Calculated properties

At the r2SCAN meta-GGA level, LiScP2O7 [P21] shows a hull distance of 0.0 meV/atom, an atomisation energy per atom of 5.78 eV atom⁻¹ and a volumetric mass density of 2.72 g/cm^3.